Calculated properties

According to r2SCAN meta-GGA, cubic SrCaRhH6 in F-43m has a resistivity ρ at 300 K of 17.4 uOhm cm. According to DFT (PBEsol), Sc3Ta2N6 in C2/m has a resistivity ρ at 300 K of 46.1 uOhm cm. According to DFT (PBEsol), 4H-silver in P63/mmc (under biaxial strain of -1.5% in the (0001) plane) has a resistivity ρ at 300 K of 1.7 uOhm cm. As measured, unstrained Ag (Fm-3m) has a resistivity of 1.6 μΩ cm (300 K).